First-principles data

[r2SCAN+U] MoVCr2O6 (space group #146): mean net atomic charge of Cr from Bader analysis = 1.85 e, mean net atomic charge of V from Bader analysis = 1.95 e, mean net atomic charge of Mo from Bader analysis = 1.97 e, mean net atomic charge of O from Bader analysis = -1.27 e
[r²SCAN] HfZr2N4 (space group Cmcm): modulus of the zirconium nuclear quadrupole coupling e²Qq/h = 14.8 MHz, highest-frequency Zr NQR line = 4.40 MHz
[r2SCAN+rVV10 with HSE06 band edges] Al2Ca5Sb6 (space group #55), O_Sb center, Wyckoff position 4h (0.02, 0.4, 0.5), at the chemical potential limit most favourable to the defect (remark: further charges may be stable): formation energy ΔE_f with the Fermi level at the center of the bandgap = 1.33 eV
[r²SCAN] MgTi2O10P2 (space group #14): electron m* (∥ b) = 4.1 m₀, electron effective mass at 24° from the normal to the bc plane = 4.5 m₀, effective electron mass at 24° to the c direction = 20 m₀
[r²SCAN] BiLa3O7 (space group #63): La rms displacement from equilibrium along a, ⟨u_a²⟩^(1/2), at 298 K = 0.077 angstrom, rms displacement of La along the b axis at 298 K = 0.070 angstrom, rms thermal displacement of La atoms parallel to c at 298 K = 0.069 angstrom, Bi rms displacement from equilibrium along a, ⟨u_a²⟩^(1/2), at 298 K = 0.061 angstrom, rms displacement of Bi along the b axis at 298 K = 0.057 angstrom, rms thermal displacement of Bi atoms parallel to c at 298 K = 0.056 angstrom
[r2SCAN+rVV10] InAtBr2 (space group #12): distance to the convex hull = 3 meV per atom, density = 5.76 g/cc, formation energy with SOC = -0.784 eV per atom
[r²SCAN] IrMg2Sc3 (space group #65): scandium 3d density of states at the Fermi energy per eV per scandium atom = 0.72, iridium 5d density of states at the Fermi energy per eV per iridium atom = 0.33
[r²SCAN] AgMg3Sr (space group #11) (remark: elastically unstable): stiffness coefficient c46 = -5.4 GPa
[r²SCAN] Ir2NdGe2 (space group #129) (remark: metallic, and in good metals electrons carry most of the heat): B/G ratio = 2.90, longitudinal acoustic velocity = 4.49 km s⁻¹, shear sound velocity = 2.18 km s⁻¹, v_m = 2.45 km s⁻¹, Debye temp. = 277 K, minimum lattice thermal conductivity κ_min = 0.71 W m⁻¹ K⁻¹
[r2SCAN+rVV10] cubic TiW(110) [bcc (110)]/hexagonal NiAs(10-10): work of separation = 3.24 J/m2, minimum interfacial distance = 2.48 angstrom, work function difference (TiW minus NiAs) = -0.39 eV
[r2SCAN with HSE06 band edges] Bi5O7(NO3) (pentabismuth heptaoxide nitrate) (space group #14), Mg_Bi center, on the 4e position, fractional coordinates 0.3, 0.56, 0.41 (remark: further charges may be stable): (−/0) defect level above the top of the valence band = 0.90 eV, (−/0) defect level below the bottom of the conduction band = 3.01 eV
[r2SCAN+rVV10] Sn2LaTe4 (space group #63): 400–700 nm absorption cross section per volume of a sphere in water in the small-particle limit = 8.9 μm²/μm³, 700–1350 nm absorption cross section per volume of a sphere in water in the small-particle limit = 2.5 μm²/μm³
[r2SCAN+rVV10] LaTeBr (space group #62): principal EFG component V_zz at the Br site = 8.62 ×10²¹ V/m², asymmetry parameter of the electric field gradient at Br = 0.23, modulus of the bromine nuclear quadrupole coupling e²Qq/h = 64.4 MHz, highest-frequency Br NQR line = 32.5 MHz
[r2SCAN with HSE06 band edges] ullmannite-type IrSbSe (space group P213), Ir vacancy (remark: further charges may be stable): number of unpaired spins in charge state +1 = 0.00, number of unpaired spins in charge state 0 = 1, number of unpaired spins in charge state -2 = 1, number of unpaired spins in charge state -3 = 0.00
[r²SCAN] GaCuPt (space group #156): 450 nm reflectance = 51 %, 550 nm reflectance = 52 %, 633 nm reflectance = 62 %, 650 nm reflectance = 63 %
[PBEsol] Mg2AuGaSe4 (space group I-42m), (100) surface, 8.9 Å film: CBM depth below vacuum = 4.75 eV
[r2SCAN+rVV10] Ca3LaSe4 (space group Cmmm): calcium 3d density of states at the Fermi energy per eV per calcium atom = 0.25, lanthanum 5d density of states at the Fermi energy per eV per lanthanum atom = 0.96, lanthanum 4f density of states at the Fermi energy per eV per lanthanum atom = 0.12, selenium 4p density of states at the Fermi energy per eV per selenium atom = 0.035
[r2SCAN+rVV10] tetragonal Pt2Si(100)/tetragonal CdSnAs2(100): minimum interfacial distance = 2.43 angstrom, interface dipole Δ = 0.74 eV
[HSE06] WVHf2 (space group #225): theoretical band-gap energy = 0.00 eV
[PBEsol] Al2Ag2La (space group #139): density of states N(E) averaged over approximately E_F ± 0.2 eV = 0.640 states/eV per atom, Hill-averaged shear modulus G_H = 30.92 GPa, Hill Young's modulus E_H = 82.67 GPa, elastic constant C11 = 129.6 GPa, elastic constant C12 = 45.59 GPa, elastic constant C13 = 74.40 GPa
[r2SCAN+D3(BJ)] ZnSn7O8 (space group #38), neutral V_Sn center (site 1 of 5), 32-atom simulation cell: theoretical largest energy gap near the Fermi level = 1.104 eV, theoretical ε(lowest unoccupied) − ε(highest occupied) = 0.133 eV
[r2SCAN+U] PtCoAgO4 (space group #74), (110) facet, terminated by half a plane of Ag over O: shift of the outer Ag atoms toward the vacuum, relative to the slab midplane = -0.27 angstrom
[r2SCAN+rVV10] rhombohedral IrF3(10-14)/cubic Ge(110): work of separation = 2.99 J/m2, minimum interfacial distance = 1.91 angstrom, interface dipole Δ = 2.95 eV
[PBEsol] Eu4Sb2O (space group #139): density of states N(E) averaged over approximately E_F ± 0.2 eV = 1.235 states/eV per atom, electron spin polarization in an energy window around E_F = 98.66 %, highest spin moment of any atom = 6.633 μB
[r²SCAN] Y5Pt2Sb (space group I4/mcm): N(E_F) = 0.73 per eV per atom
[HSE06] diamond-cubic germanium, Cl diffusing interstitially, charge state +1 (remark: not checked against measurements): migration energy for three-dimensional diffusion = 1.89 eV
[r²SCAN] BaIn8 (space group I4/mmm): 450 nm reflectance = 81 %, 550 nm reflectance = 80 %, 633 nm reflectance = 80 %, 650 nm reflectance = 80 %
[r2SCAN+rVV10] Cmcm YSi(111) on Pm-3m SrZrO3(110), fit 3: minimum interfacial distance = 2.13 angstrom, interface dipole Δ = 1.01 eV
[r²SCAN] TiZrHf2O8 (space group #111), -1% (001) biaxial strain: electron effective mass = 2.10 m₀
[r2SCAN+rVV10] TcNaH2Cl8 (space group #12): N(E_F) = 0.31 per eV per atom
[r2SCAN+rVV10] Hg3SbBr (space group #167): mean atomic volume = 31.9 Å^3/atom
[Boltzmann equation in PET-MAD, on a structure that the potential relaxed and DFT didn't] ZnSiN2 (space group I-42d), temperature: 300, grain: 20: MLIP-BTE ⟨κ_lat⟩ at 300 K = 52.12 W m⁻¹ K⁻¹, lattice thermal conductivity (LTC) along the highest-LTC direction, MLFF-based BTE, 300 K = 52.67 W m⁻¹ K⁻¹, κ_L along the lowest-κ direction at 300 K (MLIP, BTE) = 51.84 W m⁻¹ K⁻¹, κ_ph anisotropy ratio (max/min, 300 K, MLFF + BTE) = 1.02, mean phonon thermal conductivity κ_ph at 300 K for isotopically pure material (Boltzmann transport, machine-learned force field) = 54.86 W m⁻¹ K⁻¹, average phonon linewidth-to-frequency ratio at 300 K from the Boltzmann transport equation with a machine-learned interatomic potential = 0.68 %